Computed values

Formula; Space group; System; Functional; Calculated energy band gap [eV]; experiment
Li₂Pt₃S₄; P2₁/c, monoclinic; -; evGW0; 1.80; -
Ti₂NbMoN₄; P3m1, trigonal; -; DFT-PBE; 0.00; -
α-BaCu₂S₂; -; -; DFT-HSE06; 2.03; band gap 2.3 eV (α)
niccolite (NiAs); -; ε_[0001] = -0.75%, uniaxial; DFT-PBEsol; 0.00; unstrained NiAs (niccolite, P63/mmc): band gap 0 eV (metallic, no gap)
KRe3O2N4; Cm; -; DFT-HSE06; 0.87; -
LaCu₂; P6/mmm, hexagonal; at 5 GPa; DFT (LDA); 0.00; -
CsAuTeS₂; C2/c, monoclinic; -; DD-r2SCANH with spin-orbit coupling; 2.58; -
ZnSiN₂; Pmc2₁, orthorhombic; -; DFT-HSE06; 4.21; -